Computed values

At the r2SCAN level, La4YCu5 (P4/mmm) shows an energy above the hull (EAH) of 49 meV per atom, a cohesive energy of 4.06 eV atom⁻¹, a density of states at the Fermi energy of 0.70 per eV per atom, a Sommerfeld constant without mass enhancement of 16.4 mJ/(mol K²) and a mass density of 6.79 g/cm³.
At the PBEsol level, WC-type niobium nitride (NbN) (at 7.5 GPa) shows a 298.15 K entropy of 26.90 J/(mol K). Experiment gives NbN (phase not stated) at ambient pressure a standard entropy of 8.25 cal/(mol K) (298 K).
According to r²SCAN+rVV10, Sr2TeI2 (P-3m1) has a vibrational contribution to the entropy at 50 K of 53.5 J/(mol K), a vibrational contribution to the entropy at 100 K of 118.0 J/(mol K), a vibrational contribution to the entropy at 200 K of 198.0 J/(mol K), a vibrational contribution to the entropy at 298 K of 246.5 J/(mol K), a vibrational contribution to the entropy at 600 K of 333.0 J/(mol K) and a vibrational contribution to the entropy at 1000 K of 396.5 J/(mol K).
According to r2SCAN, Mn2Al (Cmcm) has an energy above the hull (EAH) of 29 meV per atom, a cohesive energy of 3.55 eV atom⁻¹, a density of states at the Fermi energy of 0.68 per eV per atom, a Sommerfeld constant without mass enhancement of 4.80 mJ/(mol K²) and a mass density of 5.34 g/cm³.
At the r2SCAN level, Pd3Ag6Au2 (P-1) shows an energy above the hull (EAH) of 11 meV per atom, a cohesive energy of 3.40 eV atom⁻¹, a density of states at the Fermi energy of 0.26 per eV per atom, a Sommerfeld constant without mass enhancement of 6.6 mJ/(mol K²), a mass density of 12.38 g/cm³ and a spin-orbit-corrected formation energy per atom of -0.094 eV atom⁻¹.
At the r2SCAN level, Nb3Se4 (P63/m) shows a vibrational contribution to the entropy at 50 K of 17.5 J/(mol K), a vibrational contribution to the entropy at 100 K of 66.5 J/(mol K), a vibrational contribution to the entropy at 200 K of 156.8 J/(mol K), a vibrational contribution to the entropy at 298 K of 219.8 J/(mol K), a vibrational contribution to the entropy at 600 K of 337.4 J/(mol K) and a vibrational contribution to the entropy at 1000 K of 425.6 J/(mol K).
According to r²SCAN+rVV10, KAg3Br6 (Cmmm) has an energy above the hull (EAH) of 39 meV per atom, a cohesive energy of 2.59 eV atom⁻¹, a density of states at the Fermi energy of 0.31 per eV per atom, a Sommerfeld constant without mass enhancement of 7.3 mJ/(mol K²) and a mass density of 4.79 g/cm³.
At the r²SCAN+rVV10 level, AgTa2Te4 (Pm) shows an energy above the hull (EAH) of 24 meV per atom, a cohesive energy of 4.61 eV atom⁻¹, a density of states at the Fermi energy of 0.39 per eV per atom, a Sommerfeld constant without mass enhancement of 6.37 mJ/(mol K²), a mass density of 9.06 g/cm³ and a spin-orbit-corrected formation energy per atom of -0.340 eV atom⁻¹.
According to PBEsol+DMFT, Nd2CuO4 (neodymium cuprate) (I4/mmm) has a γel of 2.982 mJ/(mol K²).
At the r2SCAN level, NbH (niobium monohydride) (Cccm) shows a lowest optical phonon frequency at Γ (imaginary shown as negative) of 153.3 cm⁻¹, a mean linear expansion coefficient α at 300 K of 5.019 ppm/K, a Grüneisen parameter at 300 K of 1.347, a heat capacity Cp at 300 K of 26.06 J/(mol K) and a 298.15 K entropy of 31.92 J/(mol K).
According to PBEsol+DMFT, La2Fe2MnRhSi4 (C222) has a γel of 28.92 mJ/(mol K²).
According to r2SCAN, YScSn2 (Pmc21) has an energy above the hull (EAH) of 85 meV per atom, a cohesive energy of 4.38 eV atom⁻¹, a density of states at the Fermi energy of 0.47 per eV per atom, a Sommerfeld constant without mass enhancement of 4.48 mJ/(mol K²), a mass density of 5.99 g/cm³ and a spin-orbit-corrected formation energy per atom of -0.713 eV atom⁻¹.